{"formula": "AuBi2GeTe5", "sg": "No. 10", "xc": "r²SCAN+rVV10", "net magnetic moment [μB per formula unit]": 0.00}
{"formula": "potassium praseodymium palladium oxide KPrPd6O8", "sg": "No. 200", "xc": "r²SCAN", "remark": "4f moments left out", "net magnetic moment [μB per formula unit]": 0.00}
{"formula": "rubidium chromium selenide RbCrSe2", "sg": "No. 164", "xc": "r²SCAN", "remark": "another spin order may be lower", "net magnetic moment [μB per formula unit]": 3.0}
{"formula": "intermetallic CoPt4Ni3", "sg": "No. 139", "xc": "GGA-PBEsol", "net magnetic moment [μB per formula unit]": 5.41}
{"formula": "intermetallic Ni3W", "sg": "No. 221", "xc": "TM", "remark": "another spin order may be lower", "net magnetic moment [μB per formula unit]": 1.82}
{"formula": "intermetallic FeRu3Zn12", "sg": "No. 38", "xc": "HSE12s", "remark": "another spin order may be lower", "net magnetic moment [μB per formula unit]": 5.11}
{"formula": "zinc beryllium selenide ZnBeSe2", "sg": "No. 26", "xc": "r²SCAN", "net magnetic moment [μB per formula unit]": 0.00}
{"formula": "Ca2Ta2O7", "sg": "Fd-3m", "xc": "r²SCAN+rVV10", "net magnetic moment [μB per formula unit]": 0.00}
{"formula": "Ga4GeSb2Se", "sg": "No. 82", "xc": "r²SCAN", "net magnetic moment [μB per formula unit]": 0.00}
{"formula": "rubidium sodium copper fluoride Rb2NaCu2F7", "sg": "No. 139", "xc": "r²SCAN+U", "net magnetic moment [μB per formula unit]": 0.00}
{"formula": "Cu3Au-type NiPt3", "xc": "SCAN", "remark": "doubtful; other calculations of this phase find no net moment", "net magnetic moment [μB per formula unit]": 1.56}
{"formula": "intermetallic TiNiAl", "sg": "No. 38", "xc": "r²SCAN", "net magnetic moment [μB per formula unit]": 0.89}